Simulation summary

Crystal & Space group & Method & Remark & Result \\
\hline
Ag1 Hf1 Mg1 Zn1 & F-43m, No. 216 & r²SCAN & - & unit cell volume 286.2 Å³; number of atoms in the cell 16; volume per atom 17.89 Å³ \\
Al4 Fe1 Mn1 & P4/mmm, No. 123 & r²SCAN & doubtful & unit-cell volume 79.30 Å³; number of atoms in the cell 6 \\
As3 B4 P1 & P-43m, No. 215 & LDA & - & cell volume V 102.2 Å³; number of atoms in the cell 8 \\
Co1 Ge2 Sc1 & Immm, No. 71 & GGA-PBE & - & volume of the unit cell 521.6 Å³; number of atoms in the cell 32; volume per atom 16.30 Å³ \\
Au1 Br4 K2 & P2/m, No. 10 & r2SCAN+rVV10 & - & volume of the conventional unit cell (Z = 2) 464.2 Å³; volume per atom 33.16 Å³ \\
Mn3Ta2O8 & I41/a & HSE06+D3 & D3 may have made this false & unit cell volume (104 atoms) 1212 Å³; volume per atom 11.65 Å³ \\
Au1 Ta2 & Fmmm, No. 69 & MACE-MPA-0 (machine-learned potential) & - & cell volume (Z = 4) 216.9 Å³; volume per atom 18.08 Å³ \\
Cl1 Se1 V1 & P-3m1, No. 164 & r2SCAN+rVV10 & - & conventional cell volume (Z = 2) 129.3 Å³ \\